compound; symmetry; functional; conventional cell volume (24 atoms) [Å³]
SrCd2MnF8; I-4; r2SCAN+U; 328.1